- MgCuP (P63mc), (10-10) surface, 10.2 Å film: PET-OMat-S (machine-learned potential) surface formation energy 0.9 J/m2
- (100)-oriented Ru3Cr surface (Imm2), 8.0 Å thick layer: PBEsol surface formation energy 3.5 J/m2
- (001)-oriented rock salt cerium antimonide surface, 12.5 Å thick layer: optPBE-vdW (remark: doubtful: it includes the strain energy of another functional's geometry) surface formation energy 0.7 J/m2
- (110)-oriented half-Heusler PdYSb surface: r2SCAN surface formation energy 1.2 J/m2